Simulation summary

- Cs2Te5 (Cmcm), free carriers (electrons): r2SCAN + spin-orbit coupling (remark: The undoped crystal's own electrons and holes change the coefficient by 10 μV/K or more up to 10¹⁸ per cm³ at 600 K and up to 10¹⁹ at 900 K, and the second set's often at heavier doping and lower temperature too. Those values hang on the gap, and on giving electrons and holes the same relaxation time. r2SCAN usually makes a gap too narrow. HSE06 gives these bands a gap of 0.83 eV) peak relaxation-time-normalized power factor at 300 K 12 ×10¹⁰ W/(m K² s), peak relaxation-time-normalized power factor at 600 K 36 ×10¹⁰ W/(m K² s), peak relaxation-time-normalized power factor at 900 K 57 ×10¹⁰ W/(m K² s)
- Cu2GaBSe4 (I-4): r²SCAN E_f -0.37 eV per atom